Computed values

DFT (PBEsol) gives a Ba₂SrSeO₆(110) slab (Fm3̄m, No. 225) (8.8 Å slab) a surface electron affinity of 3.11 eV.
HSE06 hybrid DFT predicts that a beta-GeS₂(001) slab (terminated by 3 S over 2 S, from the bulk band edges) has a surface electron affinity of 3.66 eV.
r2SCAN+rVV10 gives a C₂H₁₀F₁₀N₂Np₂(100) slab (C2/c, No. 15) (terminated by H over F, from the bulk band edges) a surface electron affinity of 3.70 eV.
r2SCAN meta-GGA predicts that a Hg₂P₃Cl(100) slab (C2/c, No. 15) (terminated by Hg over P, from the bulk band edges) has a surface electron affinity of 4.21 eV.
HSE06 hybrid DFT gives an Al₃PAs₂(101̄0) slab (P6₃mc, No. 186) (10.3 Å slab) a surface electron affinity of 3.67 eV.
DFT-LDA predicts that a two-dimensional structure of Sb₂S₂Te (two monolayers in the same orientation, sulfur above sulfur) has an electron affinity of 5.08 eV.
r2SCAN+SOC gives the (100) surface of Ba2HgPSb (P21/m) (7.6 Å film) a surface electron affinity of 2.36 eV.
HSE06 hybrid DFT predicts that a Li₄TeO₅(1̄21) slab (P1̄, No. 2) (terminated by 0.5 O (out of Li₄TeO₅) over Li₄TeO₄.₅ (out of Li₄TeO₅) and Li₄TeO₅, from the bulk band edges) has a surface electron affinity of 3.59 eV.
optPBE-vdW gives the (110) surface of MgPb4Se5 (C2/m) (12.0 Å film) a surface electron affinity of 3.64 eV.
rev-vdW-DF2 predicts that a sheet of InGaTe2 (P3m1) (2 layers) (remark: doubtful) has a surface electron affinity of 4.34 eV.
r2SCAN+rVV10 gives a Mg₄MnTe₄Se(210) slab (I4̄, No. 82) (terminated by Mg over Mg₂MnTe₄Se, from the bulk band edges) a surface electron affinity of 3.34 eV.
r2SCAN meta-GGA gives a Rb₂C₂O₄(010) slab (Pbam, No. 55) (terminated by RbO over C, from the bulk band edges) a surface electron affinity of 1.76 eV.
r2SCAN+rVV10 predicts that a C₁₂H₁₀MgO₅S(010) slab (C2/c, No. 15) (terminated by S over 2 O, from the bulk band edges) has a surface electron affinity of 2.55 eV.
r2SCAN meta-GGA gives the (110) surface of Zn3BeS4 (P-43m) (ending in S over 2 Zn, from the bulk band edges) a surface electron affinity of 2.97 eV.
HSE06 hybrid DFT gives an alpha-Cu(IO₃)₂(100) slab (terminated by O over O and O, from the bulk band edges) a surface electron affinity of 4.49 eV.
HSE06 hybrid DFT gives an ordered Hf₀.₂₅Zr₀.₇₅O₂(102) slab (P1̄, No. 2) (terminated by 4 O over 2 O, from the bulk band edges) a surface electron affinity of 1.61 eV.
DFT (PBEsol) predicts that a Cd₃SeTe₂(010) slab (Cc, No. 9) (20.2 Å slab) has a surface electron affinity of 4.40 eV.
HSE06 hybrid DFT gives the (0001) surface of Sr6GaN5 (P63/mcm) (ending in half a plane of Sr over 2 N, from the bulk band edges) (remark: The ionisation energy lies outside the usual range, so it may be wrong) a surface electron affinity of 1.17 eV.
HSEsol predicts that a CsYbI₃(001) slab (Pnma, No. 62) (8.3 Å slab) (remark: 4f levels left out) has a surface electron affinity of 2.23 eV.
HSE06 hybrid DFT gives the (110) surface of CuInSeS (Cc) (ending in Cu over S, from the bulk band edges) a surface electron affinity of 4.73 eV.
r2SCAN meta-GGA predicts that a TlHfSe₂Cl(001) slab (P2₁/m, No. 11) (8.5 Å slab) has a surface electron affinity of 4.41 eV.
HSE06 hybrid DFT gives a MnSb₂Te₄(001) slab (C2/m, No. 12) (terminated by Te over Sb, from the bulk band edges) a surface electron affinity of 3.72 eV.
r2SCAN meta-GGA gives a BaLa₂CoS₅(001) slab (I4/mcm, No. 140) (terminated by a half layer of S over La₂S, from the bulk band edges) a surface electron affinity of 4.73 eV.
HSE06 hybrid DFT predicts that an AgZnInTe₃(112) slab (Cm, No. 8) (terminated by AgZnInTe₃ over AgZnInTe₃, from the bulk band edges) has a surface electron affinity of 4.05 eV.